Task: estimate the PBE+D3(BJ) result for HfSnO4 [P-3m1, #164].
Answer: unit cell volume 82.81 Å³ and number of formula units Z 1

Q: What does r2SCAN+rVV10 give for half-Heusler HfIrBi [F-43m, #216]?
A: The unit cell volume (Z = 4) is 261.5 Å³.

Q: What does HSE06 give for CaCu2SiS4 [I-42m, #121]?
A: The cell volume V (Z = 2) is 319.9 Å³.

Task: estimate the r2SCANh result for B1 yttrium nitride.
Answer: unit cell volume 117.0 Å³ and number of formula units Z 4

Q: What does HSEsol give for RbK2Ag3P2 [R-3m, #166]?
A: The unit cell volume (hexagonal axes) is 633.1 Å³ and the number of formula units Z is 3.

Q: What does vdW-DF3-opt1 give for Ta3TiW4 [P4/mmm]?
A: The cell volume (Z = 1) is 130.8 Å³.

Q: What does r2SCAN+rVV10 give for Tl3ErBi2Se6 [C2/m]?
A: The conventional cell volume is 696.7 Å³, the number of formula units Z is 2 and the volume per atom is 29.03 Å³.

Q: What does PBEsol give for GaBP2 [P3m1, #156]?
A: The unit cell volume (8 atoms) is 124.6 Å³.